Computed values

When Pnma Pt2Ge3(100) on Fm-3m Cu(111), fit 3 is calculated with r²SCAN+rVV10, the smallest cross-interface atomic separation is 2.40 Å and the contact potential difference Φ(Pt2Ge3) − Φ(Cu) is -0.259 eV.
When a cubic Cu(100)/tetragonal BaWO4(001) stack is calculated with r²SCAN+rVV10, the smallest cross-interface atomic separation is 2.10 Å and the interface dipole barrier is 1.21 eV.